V2RhC (P63/mmc) was studied in DFT (r2SCAN), where its α²F-weighted log-average phonon energy from r2SCAN equals 26.6 meV, its London magnetic penetration depth of the defect-free crystal from r2SCAN equals 53 nm, its intrinsic coherence length ξ0 from r²SCAN equals 333 nm, its superconducting gap variation over the Fermi surface (r2SCAN) equals 58 % and its λ⟨ω²⟩ (r2SCAN) equals 544 meV².